{"formula": "MgPd₂Sn", "sg": "Fm3̄m, cubic", "xc": "BEEF-vdW", "cell volume [Å³]": 280.7, "number of formula units Z": 4}
{"formula": "LaVNO", "sg": "P4/mmm, tetragonal", "xc": "DFT-r2SCAN", "unit cell volume (4 atoms) [Å³]": 59.28}
{"formula": "Ta8Sn", "sg": "I4/mmm", "xc": "DFT-r2SCAN", "volume of the unit cell (18 atoms) [Å³]": 331.9}
{"formula": "Eu₂NbMoN₄", "sg": "P2/m, monoclinic", "xc": "DFT-PBE", "cell volume V [Å³]": 100.6, "number of atoms in the cell": 8}
{"formula": "rutile TiO2", "sg": "P42/mnm", "xc": "DFT-HSE06", "cell volume (Z = 2) [Å³]": 61.80, "volume per atom [Å³]": 10.30}
{"formula": "Pb₄SnSe₅", "sg": "R3̄m, rhombohedral", "xc": "DFT-r2SCAN", "unit-cell volume (hexagonal axes) [Å³]": 871.7, "number of formula units Z": 3}
{"formula": "LiPbGe", "sg": "P6₃/mmc, hexagonal", "xc": "DFT-PBEsol", "cell volume V (6 atoms) [Å³]": 132.2}
{"formula": "Sb₅O₆(PO₄)", "sg": "P2₁2₁2₁, orthorhombic", "xc": "DFT-r2SCAN", "unit cell volume (Z = 4) [Å³]": 984.3}
{"formula": "K₂Zn₂AsSb", "sg": "P6̄m2, hexagonal", "xc": "DFT (LDA)", "conventional cell volume [Å³]": 160.2, "number of atoms in the cell": 6}
{"formula": "MoTiAl₂", "sg": "P4/mmm, tetragonal", "xc": "TM", "conventional cell volume (4 atoms) [Å³]": 61.13}
{"formula": "CoAlCrBSe6", "sg": "P-31m", "xc": "r2SCAN+rVV10", "unit-cell volume [Å³]": 370.6, "number of formula units Z": 2}
{"formula": "V2Mn", "sg": "P-3m1", "xc": "DFT-PBE", "unit-cell volume (3 atoms) [Å³]": 37.20}
{"formula": "molybdenum dioxide", "sg": "Pbcn, orthorhombic", "xc": "DFT-PBEsol", "volume of the conventional unit cell [Å³]": 128.3, "number of atoms in the cell": 12}
{"formula": "Rb₂FeF₅", "sg": "Pnma, orthorhombic", "xc": "r2SCAN+U", "unit cell volume [Å³]": 525.4, "number of atoms in the cell": 32}
{"formula": "Y3InO6", "sg": "R-3", "xc": "DFT-r2SCAN", "unit cell volume (hexagonal axes) [Å³]": 868.2, "number of atoms in the cell": 60}
{"formula": "Sn₄S₅TeSe₂", "sg": "Cm, monoclinic", "xc": "DFT-r2SCAN", "cell volume V [Å³]": 623.3, "number of formula units Z": 2}